DFT results

Q: What does Boltzmann equation in r2SCAN+rVV10 give for NiPtS2Cl2 (P2/m, No. 10)?
A: The fractional contribution of intermode tunnelling to κ_ph at T = 300 K from the phonon Boltzmann equation in r2SCAN is 0.44 % and the mean phonon Γ/ω (r2SCAN+vdW, 300 K) is 0.9 %.

Q: What does r2SCAN give for In2Ga7 (P-31m, No. 162)?
A: The elastic stiffness C11 is 59.8 GPa, the elastic stiffness C12 is 42.3 GPa, the elastic stiffness C13 is 44.4 GPa, the elastic stiffness C33 is 104 GPa, the elastic stiffness C44 is 31.1 GPa and the elastic stiffness C15 is 12.8 GPa.

Q: What does PBE0-1/3 give for Ca2Ga2O5 (Ima2, No. 46)?
A: The computed widest band gap in the vicinity of the Fermi level is 5.566 eV and the computed electronic gap between occupied and empty levels is 5.566 eV.

Q: What does PBEsol give for Rb2CuAuC4 (P4/mmm, No. 123) (1 + 1 superlattice)?
A: The computed band gap is 1.81 eV.

Q: What does r2SCAN give for Ba2BiGaO6 (Fm-3m, No. 225)?
A: The Bader partial charge averaged over Ba sites is 1.59 e, the Bader partial charge averaged over Bi sites is 2.57 e, the Bader partial charge averaged over Ga sites is 2.02 e and the Bader partial charge averaged over O sites is -1.29 e.

Q: What does r2SCAN+SOC give for n-type conduction in ZnBeS2 (Pmc2_1, No. 26)?
A: The thermopower S with 1e+18 carriers/cm³ at 600 K is -599 μV/K, the thermopower S with 1e+19 carriers/cm³ at 600 K is -402 μV/K, the thermopower S with 1e+20 carriers/cm³ at 600 K is -216 μV/K and the thermopower S with 1e+21 carriers/cm³ at 600 K is -97 μV/K.

Task: estimate the r2SCAN with HSE06 band edges result for the point defect F_S in CaAl4S7 (Pmn2_1, No. 31) (site 4b at 0.12 0.31 0.31).
Answer: trap level E_t − E_v (−1/+1) 2.92 eV and trap depth E_c − E_t (−1/+1) 1.60 eV

Task: estimate the r2SCAN with HSE06 band edges result for interstitial H in brookite TiO2 (Pbca) (in the growth that favours it most) (remark: further charges may be stable).
Answer: formation energy at the VBM for charge state +1 -2.25 eV and formation energy at the VBM for charge state -1 5.97 eV

Task: estimate the r2SCAN+rVV10 with HSE06 band edges result for the orthorhombic phosphorus(010)/rhombohedral copper indium oxide (01-12) heterojunction.
Answer: valence band offset (P relative to CuInO2) 0.83 eV and conduction band offset (P relative to CuInO2) -0.46 eV

Q: What does PBEsol give for ScRhGa5 (P4/mmm, No. 123)?
A: The softest optical mode frequency at q = 0 (negative if unstable) is 91.62 cm⁻¹.

Task: estimate the PET-OMAD-S (machine-learned potential) result for SrSn2Te3 (P-3m1, No. 164).
Answer: Voigt–Reuss–Hill shear modulus 22.15 GPa, isotropic Young's modulus in the Voigt–Reuss–Hill (VRH) scheme 55.83 GPa, elastic stiffness coefficient c11 66.93 GPa, elastic stiffness coefficient c12 17.78 GPa, elastic stiffness coefficient c13 31.55 GPa and elastic stiffness coefficient c33 53.76 GPa

Task: estimate the PET-OMat-S (machine-learned potential) result for Cd2AlPN4 (Pmn2_1, No. 31).
Answer: average volume per atom 12.4 Å3/atom